Calculations on BaYPt4 (space group F-43m) with WC yield a density of states within about 0.2 eV of the Fermi energy of 0.696 states/eV per atom. Calculations on a (010) surface slab of ScZrZn3 (about 13 Å thick (on the ordered crystal's own axes), with Er for the outermost Sc) with GGA-PBEsol yield a density of states within about 0.2 eV of the Fermi energy of 2.035 states/eV per atom, a spin polarization near the Fermi level of -62.61 % and a maximum local spin moment of 2.432 μ_B. With LDA, we obtain for Rh3AgCu2Al2 (space group Pmmm) a density of states within about 0.2 eV of the Fermi energy of 0.379 states/eV per atom. Calculations on Co2Pt7 (space group P-31m) with r²SCAN yield a density of states within about 0.2 eV of the Fermi energy of 0.804 states/eV per atom, a spin polarization near the Fermi level of -20.12 %, a VRH shear modulus G of 92.41 GPa, a Hill-averaged Young's modulus of 246.2 GPa, a single-crystal elastic constant C11 of 397.9 GPa and a single-crystal elastic constant C12 of 180.1 GPa. Calculations on HfNiBi (space group F-43m) (+3% biaxial strain in the (110) plane, other dimensions held) with r²SCAN yield a density of states within about 0.2 eV of the Fermi energy of 0.612 states/eV per atom, a Fermi velocity averaged over the Fermi surface of 4.685 10⁵ m/s, a strain energy of 26.42 meV/atom and a mean in-plane normal stress in the tension-positive convention of 6.453 GPa. With rev-vdW-DF2, we obtain for TlGaSTe (space group P3m1) (+1% biaxial strain in the (0001) plane) a density of states within about 0.2 eV of the Fermi energy of 0.130 states/eV per atom, a strain energy of 0.931 meV/atom and a mean in-plane normal stress in the tension-positive convention of 0.584 GPa. With GGA-PBEsol, we obtain for Ti2WGe2Si4 (space group C222) a density of states within about 0.2 eV of the Fermi energy of 0.286 states/eV per atom, a VRH shear modulus G of 136.3 GPa, a Hill-averaged Young's modulus of 322.3 GPa, a Poisson's ratio νH in the Hill approximation of 0.182, a vL (polycrystal) of 7.070 km/s and a vt (polycrystal) of 4.407 km/s. Calculations on Nb2B (space group R3m) (on the lattice of Zr2B) with GGA-PBEsol yield a density of states within about 0.2 eV of the Fermi energy of 0.891 states/eV per atom.